First-principles data

Compound & Symmetry & Theory & Thallium 6s occupation number per atom & Band center ε_6s − E$_{VBM}$ of occupied Tl states [eV] & Thallium 6p occupation number per atom & Tellurium 5s occupation number per atom & Band center ε_5s − E$_{VBM}$ of occupied Te states [eV] & Tellurium 5p occupation number per atom \\
\hline
orthorhombic MgTe$_{2}$Tl$_{2}$ & Ibam & r2SCAN+rVV10 & 1.9 & -4.81 & 1.1 & 1.8 & -10.41 & 4.7 \\